* K3NbOHF7 in C2/c: DFT-r2SCAN number of electrons in occupied 3p states per K atom 6.0, barycentre of the filled part of the K 3p band referenced to the valence band edge E_v -9.80 eV, number of electrons in occupied 4d states per Nb atom 2.4, barycentre of the filled part of the Nb 4d band referenced to the valence band edge E_v -3.00 eV, number of electrons in occupied 2p states per O atom 4.7, barycentre of the filled part of the O 2p band referenced to the valence band edge E_v -0.38 eV
* Li2Fe2Br7 in Pc: r2SCAN+U+rVV10 number of electrons in occupied 3d states per Fe atom 6.1, barycentre of the filled part of the Fe 3d band referenced to the valence band edge E_v -4.99 eV, number of electrons in occupied 4p states per Br atom 5.6, barycentre of the filled part of the Br 4p band referenced to the valence band edge E_v -2.33 eV
* Ga2Ni9S2 in I-4m2: DFT-r2SCAN number of electrons in occupied 3d states per Ni atom 8.9, occupied Ni 3d band center relative to the Fermi level -1.96 eV, number of electrons in occupied 4s states per Ga atom 1.3, occupied Ga 4s band center relative to the Fermi level -7.55 eV, number of electrons in occupied 4p states per Ga atom 2.6, occupied Ga 4p band center relative to the Fermi level -4.21 eV
* C14H14CdN4O4 in Iba2: r2SCAN+rVV10 number of electrons in occupied 4d states per Cd atom 10, barycentre of the filled part of the Cd 4d band referenced to the valence band edge E_v -7.07 eV, number of electrons in occupied 2p states per C atom 2.7, barycentre of the filled part of the C 2p band referenced to the valence band edge E_v -5.42 eV, number of electrons in occupied 2p states per O atom 4.7, barycentre of the filled part of the O 2p band referenced to the valence band edge E_v -4.01 eV
* Sr2Ag2BiAs in P-6m2: r2SCAN+rVV10 number of electrons in occupied 4d states per Ag atom 9.9, occupied Ag 4d band center relative to the Fermi level -5.56 eV, number of electrons in occupied 6s states per Bi atom 1.8, occupied Bi 6s band center relative to the Fermi level -11.58 eV, number of electrons in occupied 6p states per Bi atom 4.6, occupied Bi 6p band center relative to the Fermi level -2.68 eV
* BiAg2AsTe4 in P2/m: r2SCAN+rVV10 number of electrons in occupied 5p states per Te atom 4.4, occupied Te 5p band center relative to the Fermi level -2.90 eV
* Ti4Mn3Ga in P4/mmm: DFT-r2SCAN number of electrons in occupied 4p states per Ga atom 2.6, occupied Ga 4p band center relative to the Fermi level -2.99 eV
* FeMnSi2 in P4/mmm: DFT-r2SCAN number of electrons in occupied 3d states per Mn atom 6.3, occupied Mn 3d band center relative to the Fermi level -1.99 eV, number of electrons in occupied 3d states per Fe atom 7.2, occupied Fe 3d band center relative to the Fermi level -2.09 eV, number of electrons in occupied 3p states per Si atom 2.8, occupied Si 3p band center relative to the Fermi level -5.46 eV
* GdWB4 in Pbam: DFT-r2SCAN number of electrons in occupied 2p states per B atom 2.5, barycentre of the filled part of the B 2p band referenced to the valence band edge E_v -4.45 eV
* C10H12Cl2N2 in P21/c: r2SCAN+rVV10 number of electrons in occupied 3p states per Cl atom 5.7, barycentre of the filled part of the Cl 3p band referenced to the valence band edge E_v -1.41 eV
* AuAgCa2P2 in P-6m2: DFT-r2SCAN number of electrons in occupied 4d states per Ag atom 9.8, occupied Ag 4d band center relative to the Fermi level -6.03 eV, number of electrons in occupied 5d states per Au atom 9.6, occupied Au 5d band center relative to the Fermi level -5.86 eV, number of electrons in occupied 3p states per P atom 4.6, occupied P 3p band center relative to the Fermi level -3.64 eV
* FeCoCs2S4 in Fddd: r2SCAN+rVV10 number of electrons in occupied 3p states per S atom 4.9, occupied S 3p band center relative to the Fermi level -2.93 eV
* K3ScP2O8 in P-3: DFT-r2SCAN number of electrons in occupied 2p states per O atom 5.1, barycentre of the filled part of the O 2p band referenced to the valence band edge E_v -2.43 eV
* V4Si2CN in P-3m1: DFT-r2SCAN number of electrons in occupied 3d states per V atom 3.9, occupied V 3d band center relative to the Fermi level -2.91 eV, number of electrons in occupied 3p states per Si atom 2.8, occupied Si 3p band center relative to the Fermi level -4.20 eV, number of electrons in occupied 2p states per C atom 3.2, occupied C 2p band center relative to the Fermi level -4.75 eV
* Sb3SeBr7 in P3m1: r2SCAN+rVV10 number of electrons in occupied 5s states per Sb atom 2.0, barycentre of the filled part of the Sb 5s band referenced to the valence band edge E_v -7.75 eV, number of electrons in occupied 5p states per Sb atom 2.2, number of electrons in occupied 4p states per Se atom 4.4, barycentre of the filled part of the Se 4p band referenced to the valence band edge E_v -2.24 eV, number of electrons in occupied 4p states per Br atom 5.3
* anorpiment (diarsenic trisulfide): r2SCAN+rVV10 number of electrons in occupied 4s states per As atom 1.8, barycentre of the filled part of the As 4s band referenced to the valence band edge E_v -10.34 eV, number of electrons in occupied 4p states per As atom 2.7, number of electrons in occupied 3p states per S atom 4.4, barycentre of the filled part of the S 3p band referenced to the valence band edge E_v -2.74 eV
* CrCdKCl6 in P-31c: r2SCAN+U+rVV10 number of electrons in occupied 3p states per Cl atom 5.6, barycentre of the filled part of the Cl 3p band referenced to the valence band edge E_v -1.53 eV
* Fe6MnCr in R-3m: DFT-r2SCAN number of electrons in occupied 3d states per Cr atom 5.0, occupied Cr 3d band center relative to the Fermi level -3.09 eV, number of electrons in occupied 3d states per Mn atom 5.8, occupied Mn 3d band center relative to the Fermi level -1.97 eV, number of electrons in occupied 3d states per Fe atom 6.7, occupied Fe 3d band center relative to the Fermi level -2.61 eV
* CoNa4O3 in Cc: r2SCAN+U number of electrons in occupied 3d states per Co atom 7.2, barycentre of the filled part of the Co 3d band referenced to the valence band edge E_v -2.96 eV, number of electrons in occupied 2p states per O atom 5.3, barycentre of the filled part of the O 2p band referenced to the valence band edge E_v -2.03 eV
* Rh4GeSb3 in Pm: DFT-r2SCAN number of electrons in occupied 4d states per Rh atom 8.5, occupied Rh 4d band center relative to the Fermi level -3.01 eV, number of electrons in occupied 4s states per Ge atom 1.5, occupied Ge 4s band center relative to the Fermi level -9.11 eV, number of electrons in occupied 4p states per Ge atom 2.6, occupied Ge 4p band center relative to the Fermi level -3.84 eV
* AgNi3Sr2As4 in P-4m2: DFT-r2SCAN number of electrons in occupied 4p states per As atom 4.1, occupied As 4p band center relative to the Fermi level -3.52 eV
* PtPd2Ca4 in R-3m: DFT-r2SCAN number of electrons in occupied 4d states per Pd atom 9.7, occupied Pd 4d band center relative to the Fermi level -2.88 eV, number of electrons in occupied 5d states per Pt atom 9.5, occupied Pt 5d band center relative to the Fermi level -2.93 eV
* Pt5Pd4Ge4 in I4/m: DFT-r2SCAN number of electrons in occupied 4d states per Pd atom 9.3, occupied Pd 4d band center relative to the Fermi level -3.35 eV, number of electrons in occupied 5d states per Pt atom 9.0, occupied Pt 5d band center relative to the Fermi level -3.69 eV, number of electrons in occupied 4s states per Ge atom 1.4, occupied Ge 4s band center relative to the Fermi level -9.92 eV
* NbZr3Sc2N6 in C2/m: DFT-r2SCAN number of electrons in occupied 2p states per N atom 4.2, occupied N 2p band center relative to the Fermi level -5.02 eV
* Au2PtSb6 in P-31m: r2SCAN+rVV10 number of electrons in occupied 5p states per Sb atom 3.3, occupied Sb 5p band center relative to the Fermi level -3.57 eV
* Mg2YLa6 in Fmmm: DFT-r2SCAN number of electrons in occupied 5d states per La atom 2.5, occupied La 5d band center relative to the Fermi level -0.96 eV, number of electrons in occupied 4f states per La atom 0.1, occupied La 4f band center relative to the Fermi level -0.58 eV, number of electrons in occupied 4d states per Y atom 1.9, occupied Y 4d band center relative to the Fermi level -0.92 eV
* Au9CuMn2 in P4/mmm: DFT-r2SCAN number of electrons in occupied 3d states per Mn atom 5.4, occupied Mn 3d band center relative to the Fermi level -3.83 eV, number of electrons in occupied 3d states per Cu atom 9.8, occupied Cu 3d band center relative to the Fermi level -2.30 eV, number of electrons in occupied 5d states per Au atom 9.7, occupied Au 5d band center relative to the Fermi level -4.78 eV
* LaMo3B4O12 in R32: r2SCAN+U number of electrons in occupied 5d states per La atom 1.0, barycentre of the filled part of the La 5d band referenced to the valence band edge E_v -4.20 eV, number of electrons in occupied 4f states per La atom 0.2, barycentre of the filled part of the La 4f band referenced to the valence band edge E_v -3.26 eV, number of electrons in occupied 4d states per Mo atom 4.0, barycentre of the filled part of the Mo 4d band referenced to the valence band edge E_v -2.41 eV
* CuPO3F·2H2O in P21/c: r2SCAN+U+rVV10 number of electrons in occupied 2p states per O atom 5.1, barycentre of the filled part of the O 2p band referenced to the valence band edge E_v -3.40 eV, number of electrons in occupied 2p states per F atom 5.5, barycentre of the filled part of the F 2p band referenced to the valence band edge E_v -5.23 eV
* BeTh2SiC in P21/m: DFT-r2SCAN number of electrons in occupied 6d states per Th atom 2.6, number of electrons in occupied 5f states per Th atom 0.5, occupied Th 5f band center relative to the Fermi level -1.98 eV, number of electrons in occupied 3p states per Si atom 2.9, occupied Si 3p band center relative to the Fermi level -2.30 eV, number of electrons in occupied 2p states per C atom 3.1
* 2H-calcium digermanide: DFT-r2SCAN number of electrons in occupied 4s states per Ge atom 1.5, occupied Ge 4s band center relative to the Fermi level -9.38 eV, number of electrons in occupied 4p states per Ge atom 3.1, occupied Ge 4p band center relative to the Fermi level -3.74 eV
* InAlI4 in P21/m: r2SCAN+rVV10 number of electrons in occupied 5s states per In atom 2.0, barycentre of the filled part of the In 5s band referenced to the valence band edge E_v -2.60 eV, number of electrons in occupied 5p states per In atom 0.9, number of electrons in occupied 3p states per Al atom 1.7, number of electrons in occupied 5p states per I atom 5.2, barycentre of the filled part of the I 5p band referenced to the valence band edge E_v -1.94 eV